First-principles data

Bi3FeO (Pm-3m) was studied in TPSS (remark: not the ground state), where its unit-cell volume (5 atoms) equals 114.8 Å³ and its volume per atom equals 22.97 Å³.

MnPd₆Sb (P4/mmm, no. 123) was studied in GGA-PBEsol, where its unit-cell volume equals 120.6 Å³ and its number of atoms in the cell equals 8.